Simulation summary

Ni2SnSb (P-6m2) by PBEsol+DMFT -> Sommerfeld parameter γ 5.632 mJ/(mol K²)
silicon hexaboride (SiB6) (R-3m) by r2SCAN -> formation energy relative to the convex hull 72 meV per atom, E_coh 5.93 eV atom⁻¹, density of states at the Fermi level 0.22 per eV per atom, Sommerfeld parameter γ from the bare DOS at E_F 3.64 mJ/(mol K²), density 2.38 g/cm3 [measured: SiB6 (Pnnm): density 2.47 g/cm³ (specific gravity)]
rock-salt VN (Fm-3m), at 16 GPa by PBEsol+DMFT -> Sommerfeld parameter γ 5.298 mJ/(mol K²) [measured: VN (B1, Fm-3m) at ambient pressure: Sommerfeld coefficient 8.6 mJ/(mol K²) (low-temperature specific heat)]
Na2CuF4 (P21/c) by r2SCAN -> C_V,m at 50 K 27.3 J/(mol K), C_V,m at 100 K 79.1 J/(mol K), C_V,m at 200 K 133.7 J/(mol K), C_V,m at 298 K 153.3 J/(mol K), C_V,m at 600 K 168.7 J/(mol K), C_V,m at 1000 K 172.2 J/(mol K)
HfSiP (P4/nmm) by r2SCAN -> formation energy relative to the convex hull 139 meV per atom, E_coh 5.62 eV atom⁻¹, density of states at the Fermi level 0.29 per eV per atom, Sommerfeld parameter γ from the bare DOS at E_F 2.04 mJ/(mol K²), density 7.88 g/cm3, spin-orbit-corrected formation energy per atom -0.817 eV atom⁻¹
IrPtSi (F-43m) by PBEsol -> min. optical phonon freq. at Γ (imag. as negative) 187.6 cm^-1, orientation-averaged linear thermal expansion coefficient α_L(300 K) 6.281 ppm/°C, Gruneisen gamma at 300 K 1.946, molar heat capacity at constant pressure and 300 K 68.46 J/(mol K), standard entropy at 298.15 K 88.32 J/(mol K)
HfPt2Ni (P4/mmm) by PBEsol+DMFT -> Sommerfeld parameter γ 2.012 mJ/(mol K²)
Y2Rh3Ir2B4 (Fmmm) by r2SCAN -> formation energy relative to the convex hull 2 meV per atom, E_coh 6.61 eV atom⁻¹, density of states at the Fermi level 0.35 per eV per atom, Sommerfeld parameter γ from the bare DOS at E_F 9.1 mJ/(mol K²), density 10.13 g/cm3, spin-orbit-corrected formation energy per atom -0.820 eV atom⁻¹
LaAsSe (Pnma) by r2SCAN+rVV10 -> formation energy relative to the convex hull 13 meV per atom, E_coh 5.13 eV atom⁻¹, density of states at the Fermi level 0.004 per eV per atom, Sommerfeld parameter γ from the bare DOS at E_F 0.03 mJ/(mol K²), density 6.36 g/cm3
Sr3Au6Sn2Si (P-3m1) by r2SCAN -> formation energy relative to the convex hull 105 meV per atom, E_coh 3.66 eV atom⁻¹, density of states at the Fermi level 0.35 per eV per atom, Sommerfeld parameter γ from the bare DOS at E_F 10.0 mJ/(mol K²), density 9.20 g/cm3, spin-orbit-corrected formation energy per atom -0.569 eV atom⁻¹
Y3Sc7Ir4 (C2/m) by r2SCAN -> formation energy relative to the convex hull 107 meV per atom, E_coh 5.58 eV atom⁻¹, density of states at the Fermi level 1.14 per eV per atom, Sommerfeld parameter γ from the bare DOS at E_F 37.5 mJ/(mol K²), density 7.21 g/cm3, spin-orbit-corrected formation energy per atom -0.649 eV atom⁻¹
TaRhGa (P-62m) by r2SCAN -> formation energy relative to the convex hull 27 meV per atom, E_coh 5.99 eV atom⁻¹, density of states at the Fermi level 0.49 per eV per atom, Sommerfeld parameter γ from the bare DOS at E_F 3.48 mJ/(mol K²), density 12.87 g/cm3, spin-orbit-corrected formation energy per atom -0.574 eV atom⁻¹